{"formula": "CsNp2O7", "sg": "P2/m", "xc": "r2SCAN", "Np-site μ_spin magnitude (incl. SOC) [μ_B]": 0.38}
{"formula": "monoclinic Cs2RbOsO4", "sg": "C2", "xc": "r2SCAN", "Os-site μ_spin magnitude (incl. SOC) [μ_B]": 0.32, "total spin magnetic moment with spin-orbit coupling [μB per formula unit]": 0.97}
{"formula": "monoclinic Ra2MnBr6", "sg": "P21/c", "xc": "r2SCAN+U+rVV10", "Mn-site μ_spin magnitude (incl. SOC) [μ_B]": 4.54}
{"formula": "monoclinic LiInPaSe3", "sg": "P21/m", "xc": "r2SCAN+rVV10", "Pa-site μ_spin magnitude (incl. SOC) [μ_B]": 0.86}
{"formula": "AcFeCoB2", "sg": "I-4m2", "xc": "r2SCAN", "Fe-site μ_spin magnitude (incl. SOC) [μ_B]": 0.58, "Co-site μ_spin magnitude (incl. SOC) [μ_B]": 0.34, "total spin magnetic moment with spin-orbit coupling [μB per formula unit]": 0.14}
{"formula": "monoclinic CsFePuCl6", "sg": "C2", "xc": "r2SCAN+U+rVV10", "Fe-site μ_spin magnitude (incl. SOC) [μ_B]": 3.61, "Pu-site μ_spin magnitude (incl. SOC) [μ_B]": 4.53, "total spin magnetic moment with spin-orbit coupling [μB per formula unit]": 0.86}
{"formula": "monoclinic Fe2Pt2Cu", "sg": "C2/m", "xc": "r2SCAN", "Fe-site μ_spin magnitude (incl. SOC) [μ_B]": 3.21, "Pt-site μ_spin magnitude (incl. SOC) [μ_B]": 0.36, "total spin magnetic moment with spin-orbit coupling [μB per formula unit]": 6.98}
{"formula": "monoclinic Li3Np2PuSe6", "sg": "C2/m", "xc": "r2SCAN", "Np-site μ_spin magnitude (incl. SOC) [μ_B]": 3.56, "Pu-site μ_spin magnitude (incl. SOC) [μ_B]": 4.71, "total spin magnetic moment with spin-orbit coupling [μB per formula unit]": 12.60}
{"formula": "Eu2MgTaO6", "sg": "P21/c", "xc": "r2SCAN", "Eu-site μ_spin magnitude (incl. SOC) [μ_B]": 6.31, "total spin magnetic moment with spin-orbit coupling [μB per formula unit]": 12.96}
{"formula": "hexagonal ScCo2Sn", "sg": "P63/mmc", "xc": "r2SCAN", "Co-site μ_spin magnitude (incl. SOC) [μ_B]": 1.34}
{"formula": "rhombohedral Ce6AmO12", "sg": "R-3", "xc": "r2SCAN+U", "Ce-site μ_spin magnitude (incl. SOC) [μ_B]": 0.55, "Am-site μ_spin magnitude (incl. SOC) [μ_B]": 4.88, "total spin magnetic moment with spin-orbit coupling [μB per formula unit]": 8.75}
{"formula": "tetragonal Mn2Pt9Sb", "sg": "P4/mmm", "xc": "r2SCAN", "Mn-site μ_spin magnitude (incl. SOC) [μ_B]": 4.12}